DFT results

Calculations on Y2Cu2Ag [Cmmm] with r²SCAN yield a worst-axis resistivity scaling figure of merit ρ0 × λ of 15.3 ×10⁻¹⁶ Ω m².
Calculations on Rh4AsP [P4/mmm] with r²SCAN yield a Bader partial charge averaged over Rh sites of -0.07 e, a Bader partial charge averaged over As sites of 0.22 e and a Bader partial charge averaged over P sites of 0.07 e.
With r²SCAN+SOC, we obtain for Ag2Hg7P8I6 [C2/m] a spin-orbit-induced spin splitting in the valence band of 0.00 meV, a valence-band spin-splitting coefficient α of 0.00 eV Å, a spin splitting ΔCB of 0.00 meV and a k-linear conduction-band spin-splitting coefficient of 0.00 eV Å.
With r²SCAN+rVV10, we obtain for non-crystalline In20Ge17Te63 (at.%) (remark: a learned potential made the glass; this method failed its lab check; its conductivities tend to be low) an Allen–Feldman (AF) thermal conductivity at T = 300 K of 0.138 W/m·K and a thermal diffusivity at 300 K of 0.116 mm²/s.
With r²SCAN, we obtain for Ca2P2S6 [P21/c] a formation energy of -1.2 eV/atom.
Calculations on LiMnTe2 [P-31m] with r²SCAN yield a maximum magnetic moment on an individual atom of 4.30 μ_B, a Js of 0.50 T, a Fermi-level spin polarization magnitude of 90 % and a min(E_non-FM) − EFM of 79.5 meV per magnetic atom.
When Tl2O3 (Ia-3) is measured, a = 10.57 Å (D5_3 (bixbyite type)). With HSE06+D3, we obtain for avicennite (Tl2O3) a lattice parameter along the a axis of 10.464 angstrom.
With r²SCAN+rVV10, we obtain for K2NaAg2Cl7 [I4/mmm] an atomic volume of 26 Å3/atom.
With GGA-PBEsol, we obtain for CaGa2 [R-3m] an electronic DOS in a window of about ±0.2 eV centered on the Fermi energy of 0.490 states/eV per atom and a mean magnitude of the group velocity on the Fermi surface of 6.898 10⁵ m/s.
Calculations on Sc2OsSi [Fm-3m] with r²SCAN+rVV10 yield a density of 7.67 g cm⁻³, a decomposition energy (negative if stable) of 207 meV per atom, an energy of cohesion of 5.96 eV/atom and a D(EF) of 0.28 per eV per atom.
With r²SCAN+U+rVV10 shifted to the HSE06 gap, we obtain for CoGa2Br6Cl2 [C2/m] a direct absorption edge (α = 1 μm⁻¹) of 3.88 eV, a calculated absorption threshold measured from the band-gap energy of 0.13 eV, a direct absorption edge (α = 10 μm⁻¹) of 5.16 eV, a 589 nm absorption coefficient due to k-conserving transitions of 0.00 per μm and an ideal solar conversion efficiency of a 0.5 micron thick PV cell without phonon-assisted absorption of 0.1 %.
Calculations on sylvanite AgAuTe4 with HSE06+SOC yield a Seebeck coefficient α at 300 K without doping of -4 μV K⁻¹, a Seebeck coefficient α at 600 K without doping of -17 μV K⁻¹ and a Seebeck coefficient α at 900 K without doping of -20 μV K⁻¹.
Calculations on GeSb3Se6 [R3] with optB86b-vdW yield an atomic volume of 29 Å3/atom.
Calculations on LaZr2Cu [P4mm] with r²SCAN yield a Vzz(La) of -21.6 ×10²¹ V/m², an EFG asymmetry parameter η at the La site of 0.00, an absolute value of eQV_zz/h at the lanthanum nucleus of 108 MHz, a highest-frequency La NQR line of 23.1 MHz, a Vzz(Cu) of -2.53 ×10²¹ V/m² and an EFG asymmetry parameter η at the Cu site of 0.00.
Calculations on amorphous Zr45Hf27Ta17Al11 oxide with r²SCAN with HSE06's shift (remark: a learned potential made the glass) yield a calculated E_Tauc of 4.968 eV and a refractive index (633 nm) of 2.093.
Calculations on Ba2Zn2Sn3 [Cmcm] with r²SCAN yield a formation energy of -0.5 eV/atom.
Calculations on the (11-20) facet of ScHfN2 [R-3m] (slab thickness = 4.8 Å) with r²SCAN+SOC yield an E_vac − EF of 2.9 eV.
With r²SCAN, we obtain for Co4PdIn5 [P4/mmm] a largest local spin moment inside an integration sphere of 1.32 μ_B.
Calculations on K3LaAc2S6 [C2/m] with r²SCAN+rVV10 yield a ΔE(VB1–VB2) of 0.00 eV.
With rVV10, we obtain for Zr2SSe2Te [P3m1] a lowest Γ-point phonon frequency excluding acoustic modes (imaginary reported as negative) of 25.07 cm^-1.
Calculations on Ta8Rh [I4/mmm] with r²SCAN yield a K0 of 216 GPa.
With r²SCAN+rVV10, we obtain for the 119Sn Mössbauer spectrum of Hg2SnS [P21/m] a Sn isomer shift relative to CaSnO3 or SnO2 of 3.36 mm/s, a Sn Mössbauer ΔEQ of 1.27 mm/s, a Vzz(Sn) of -15.3 ×10²¹ V/m² and an EFG asymmetry parameter η at the Sn site of 0.01.
Calculations on the (110) surface of C15 ZrZn2 [Fd-3m] with r²SCAN yield a surface energy per unit area of 1.7 J m-2.
Calculations on NaLiCo2Cl6 [C2/c] with r²SCAN+U+rVV10 yield a number of electrons in occupied 3d states per Co atom of 7.2, a mean energy of the filled cobalt 3d states measured from the valence band edge of -2.98 eV, a number of electrons in occupied 3p states per Cl atom of 5.7 and a mean energy of the filled chlorine 3p states measured from the valence band edge of -1.91 eV.
With dielectric-dependent PBE0, we obtain for amorphous Ti0.6Hf0.4O1.71N0.19 on 4H-SiC (remark: a learned potential made the glass) a calculated insulator band gap of 4.29 eV.
Calculations on RbBiBr4 [C2/c] with r²SCAN+rVV10 yield a calculated SOC-corrected minimum direct gap of 2.59 eV.
With r²SCAN, we obtain for Hf2O(PO4)2 [Cmce] (300 K) a median MFP of heat-carrying phonons of 41 nm, a κ-weighted median phonon speed of 3.0 km/s and a median lifetime of the phonons responsible for heat conduction of 11 ps.
With HSEsol+SOC, we obtain for the (010) surface of BaO3 [Aea2] (3.6 Å film) a calculated smallest direct gap of 3.872 eV.
With r²SCAN, we obtain for Bi on InP(001) a γ_int of 0.57 J m-2.
With r²SCAN, we obtain for CaLuSe2 [R-3m] an electronic DOS in a window of about ±0.2 eV centered on the Fermi energy of 0.339 states/eV per atom, a mean magnitude of the group velocity on the Fermi surface of 6.784 10⁵ m/s, a direction-averaged Drude plasma frequency of 4.658 eV, a ħω_p,ab of 4.984 eV, a c-axis Drude plasma frequency of 3.927 eV and a bulk resistivity × MFP, directional mean of 17.77 10⁻¹⁶ Ω m².
Calculations on Cd32SnSe23S8 [Cm] (spin polarisation off) with HSEsol yield a density of 5.53 g cm⁻³.
With r²SCAN, we obtain for the (11-24) facet of CaZrTeO6 [P-31c] (top layer O, then O and CaZrTeO2, from the bulk band edges) a surface IP of 7.2 eV.